formula; space group; system; method; VBM depth below vacuum [eV]
Sr2Sn(Se4)(OH)6·6H2O; P-1; (1-10) surface, ending in H (out of OH3) over O, H, Sr, OH2 (out of OH3) and 2 O, from the bulk band edges; r2SCAN+rVV10; 4.6
Sb₂Te₂S; R3̄m; (0001) slab; r2SCAN+rVV10; 5.0
beta-LaSc₃(BO₃)₄; -; (112̄3) slab, 2 O termination above B, a half-occupied layer of Sc, a half-occupied layer of O, a half-occupied layer of O, Sc, a half-occupied layer of B, O, a half-occupied layer of O and O, from the bulk band edges; r2SCAN; 6.7
Sr₂SeS; P4/mmm; (001) slab, SrS termination above SrSe, from the bulk band edges; HSE06; 4.8